Crystal	Space group	Method	Result
Ba3Pt4In2	C2/m	r2SCAN meta-GGA	mean atoms-in-molecules (AIM) basin volume for Ba 25.9 Å3; mean atoms-in-molecules (AIM) basin volume for Pt 29.6 Å3; mean atoms-in-molecules (AIM) basin volume for In 22.1 Å3
Ag₂Te	P3̄m1	r2SCAN+rVV10	mean atoms-in-molecules (AIM) basin volume for Ag 19.1 Å3; mean atoms-in-molecules (AIM) basin volume for Te 32.4 Å3
La₃Zn₄Si₂	C2/m	r2SCAN meta-GGA	mean atoms-in-molecules (AIM) basin volume for La 23.6 Å3; mean atoms-in-molecules (AIM) basin volume for Zn 20.5 Å3; mean atoms-in-molecules (AIM) basin volume for Si 26.4 Å3
Rh₃IrZn₂	P4/mmm	r2SCAN meta-GGA	mean atoms-in-molecules (AIM) basin volume for Rh 15.0 Å3; mean atoms-in-molecules (AIM) basin volume for Ir 15.0 Å3; mean atoms-in-molecules (AIM) basin volume for Zn 10.7 Å3
Li₅VO(PO₄)₂	Ibam	r2SCAN+U	mean atoms-in-molecules (AIM) basin volume for Li 3.1 Å3; mean atoms-in-molecules (AIM) basin volume for V 7.8 Å3; mean atoms-in-molecules (AIM) basin volume for P 2.7 Å3; mean atoms-in-molecules (AIM) basin volume for O 15.3 Å3
CoNi₁₅Al₄	P4/mmm	r2SCAN meta-GGA	mean atoms-in-molecules (AIM) basin volume for Co 10.3 Å3; mean atoms-in-molecules (AIM) basin volume for Ni 12.5 Å3; mean atoms-in-molecules (AIM) basin volume for Al 5.0 Å3
Co₂P₃O₁₀	P1̄	r2SCAN+U	mean atoms-in-molecules (AIM) basin volume for Co 9.9 Å3; mean atoms-in-molecules (AIM) basin volume for P 2.9 Å3; mean atoms-in-molecules (AIM) basin volume for O 16.2 Å3
Eu₂OsH₆	Fm3̄m	r2SCAN meta-GGA	mean atoms-in-molecules (AIM) basin volume for Eu 19.5 Å3; mean atoms-in-molecules (AIM) basin volume for Os 18.1 Å3; mean atoms-in-molecules (AIM) basin volume for H 8.1 Å3
BaCuO₂	P6₃/mmc	r2SCAN+U	mean atoms-in-molecules (AIM) basin volume for Ba 26.0 Å3; mean atoms-in-molecules (AIM) basin volume for Cu 24.8 Å3; mean atoms-in-molecules (AIM) basin volume for O 18.6 Å3
CsLi₂CeCl₆	R3̄	r2SCAN+U	mean atoms-in-molecules (AIM) basin volume for Cs 38.5 Å3; mean atoms-in-molecules (AIM) basin volume for Li 3.8 Å3; mean atoms-in-molecules (AIM) basin volume for Ce 19.9 Å3; mean atoms-in-molecules (AIM) basin volume for Cl 34.3 Å3
Y₃ScRu₄	P4/mmm	r2SCAN meta-GGA	mean atoms-in-molecules (AIM) basin volume for Y 14.2 Å3; mean atoms-in-molecules (AIM) basin volume for Sc 10.4 Å3; mean atoms-in-molecules (AIM) basin volume for Ru 24.1 Å3
Sr₄MgPd	C2/c	r2SCAN meta-GGA	mean atoms-in-molecules (AIM) basin volume for Sr 30.0 Å3; mean atoms-in-molecules (AIM) basin volume for Mg 74.0 Å3; mean atoms-in-molecules (AIM) basin volume for Pd 43.5 Å3
ZrPt₃Al₂	P6₃/mmc	r2SCAN meta-GGA	mean atoms-in-molecules (AIM) basin volume for Zr 13.3 Å3; mean atoms-in-molecules (AIM) basin volume for Pt 24.2 Å3; mean atoms-in-molecules (AIM) basin volume for Al 5.5 Å3
Ca₂Pd₂Sn₃	C2/m	r2SCAN meta-GGA	mean atoms-in-molecules (AIM) basin volume for Ca 14.9 Å3; mean atoms-in-molecules (AIM) basin volume for Pd 24.8 Å3; mean atoms-in-molecules (AIM) basin volume for Sn 27.6 Å3
Hf₂MnIr	P4/mmm	r2SCAN meta-GGA	mean atoms-in-molecules (AIM) basin volume for Hf 13.2 Å3; mean atoms-in-molecules (AIM) basin volume for Mn 16.6 Å3; mean atoms-in-molecules (AIM) basin volume for Ir 22.6 Å3
CoNi₂Sn₄	C2/m	r2SCAN meta-GGA	mean atoms-in-molecules (AIM) basin volume for Co 14.1 Å3; mean atoms-in-molecules (AIM) basin volume for Ni 13.5 Å3; mean atoms-in-molecules (AIM) basin volume for Sn 20.6 Å3
ZrNi	Pnma	r2SCAN meta-GGA	mean atoms-in-molecules (AIM) basin volume for Zr 14.8 Å3; mean atoms-in-molecules (AIM) basin volume for Ni 18.3 Å3
Mn₃Ir	Cmcm	r2SCAN meta-GGA	mean atoms-in-molecules (AIM) basin volume for Mn 11.7 Å3; mean atoms-in-molecules (AIM) basin volume for Ir 21.1 Å3
Cu5Al2Te7	C2	r2SCAN+rVV10	mean atoms-in-molecules (AIM) basin volume for Cu 16.4 Å3; mean atoms-in-molecules (AIM) basin volume for Al 8.8 Å3; mean atoms-in-molecules (AIM) basin volume for Te 37.7 Å3
Y₈CoAl₃	P6₃mc	r2SCAN meta-GGA	mean atoms-in-molecules (AIM) basin volume for Y 19.8 Å3; mean atoms-in-molecules (AIM) basin volume for Co 34.9 Å3; mean atoms-in-molecules (AIM) basin volume for Al 40.1 Å3
MoCr₄Pt	F4̄3m	r2SCAN meta-GGA	mean atoms-in-molecules (AIM) basin volume for Mo 15.1 Å3; mean atoms-in-molecules (AIM) basin volume for Cr 10.5 Å3; mean atoms-in-molecules (AIM) basin volume for Pt 19.3 Å3
Zr4NbAl3	C2/m	r2SCAN meta-GGA	mean atoms-in-molecules (AIM) basin volume for Zr 17.9 Å3; mean atoms-in-molecules (AIM) basin volume for Nb 22.0 Å3; mean atoms-in-molecules (AIM) basin volume for Al 21.9 Å3
Sc3Sn7	Cmmm	r2SCAN meta-GGA	mean atoms-in-molecules (AIM) basin volume for Sc 13.2 Å3; mean atoms-in-molecules (AIM) basin volume for Sn 28.6 Å3
AgCoS₂	R3̄m	r2SCAN meta-GGA	mean atoms-in-molecules (AIM) basin volume for Ag 22.4 Å3; mean atoms-in-molecules (AIM) basin volume for Co 9.0 Å3; mean atoms-in-molecules (AIM) basin volume for S 18.6 Å3